Computed values

When Zr2SOH2Br2 [Pm] is calculated with HSE06+D3, the unit cell volume (Z = 1) is 138.0 Å³ and the volume per atom is 17.25 Å³.

When W4SiC [P4/mcc] is calculated with DFT (r2SCAN), the unit cell volume (12 atoms) is 158.4 Å³ and the volume per atom is 13.20 Å³.

When Ta4Cr [I4/m] is calculated with PET-OMat-S (machine-learned potential), the cell volume V is 170.0 Å³ and the number of atoms in the cell is 10.

We ran DFT (LDA) on ordered VW0.5Mo0.5 [Fm-3m] and found that its cell volume (16 atoms) is 219.9 Å³.

We ran PET-OMat-S (machine-learned potential) on Pb11Si [P1] and found that its unit cell volume is 374.4 Å³, its number of atoms in the cell is 12 and its volume per atom is 31.20 Å³.

We ran r2SCAN+rVV10 on SeO2 [Pbcm] and found that its cell volume (12 atoms) is 167.4 Å³.

We ran DFT (r2SCAN) on BaPdB2O5 [C2] and found that its volume of the unit cell is 249.1 Å³ and its number of formula units Z is 2.

We ran HSE06+D3 on Ca(OH)I [P63mc] and found that its conventional cell volume (8 atoms) is 151.6 Å³.

When FeCo2Pt2 [I4/mmm] is calculated with EAM (force field) (remark: doubtful: it relaxed to a cell whose proportions differ from the given one's by over 8%), the volume of the unit cell is 122.6 Å³, the number of formula units Z is 2 and the volume per atom is 12.26 Å³.

We ran r2SCAN+SOC on PbSiP2 [I-42d] and found that its cell volume is 362.9 Å³ and its number of atoms in the cell is 16.

When Mg3ZnGa2Al3 [P-62m] is calculated with rev-vdW-DF2, the unit cell volume (9 atoms) is 163.8 Å³.

When GeSnO4 [C2] is calculated with DFT-PBEsol, the unit cell volume is 446.4 Å³ and the number of formula units Z is 4.

We ran r2SCAN+rVV10 on ThOI2 [P63/mmc] and found that its conventional cell volume (8 atoms) is 230.6 Å³.

When NaYZn2Te4 [P-3m1] is calculated with r2SCAN+rVV10, the cell volume V (8 atoms) is 239.6 Å³.

When TaZn [P4/nmm] is calculated with hybrid DFT (HSE06), the unit-cell volume is 67.86 Å³ and the number of atoms in the cell is 4.

We ran DFT-PBE on Pd2NiSi6 [Immm] and found that its cell volume V (18 atoms) is 276.5 Å³.

When Sc2RuP [Amm2] is calculated with DFT (r2SCAN), the cell volume (Z = 2) is 140.2 Å³.

We ran hybrid DFT (HSE06) on KSbO3 [R-3] and found that its conventional cell volume (hexagonal axes) is 463.5 Å³ and its number of formula units Z is 6.

We ran MACE-MPA-0 (machine-learned potential) on AgNi4In [P-6m2] and found that its unit-cell volume is 82.53 Å³, its number of formula units Z is 1 and its volume per atom is 13.76 Å³.

When hauerite (MnS2) [Pa-3] is calculated with DFT (r2SCAN), the unit-cell volume is 222.1 Å³ and the number of formula units Z is 4.

When Zn5OSe4 [I-4m2] is calculated with DFT-PBEsol, the unit cell volume is 394.2 Å³ and the number of formula units Z is 2.

When Sr2GeSe4 [Ama2] is calculated with DFT (r2SCAN), the unit-cell volume is 824.3 Å³ and the number of atoms in the cell is 28.

When YCuZn [Imm2] is calculated with DFT-PBE, the cell volume V is 229.1 Å³ and the number of formula units Z is 4.

When Ag2PtF6 [P-3m1] is calculated with rev-vdW-DF2, the conventional cell volume is 119.4 Å³, the number of atoms in the cell is 9 and the volume per atom is 13.26 Å³.